Computed values

| Formula | Space group | Functional | Unit cell volume (Z = 2) [Å³] |
|---|---|---|---|
| cesium nitrate | P63/mmc | DFT (r2SCAN) | 191.0 |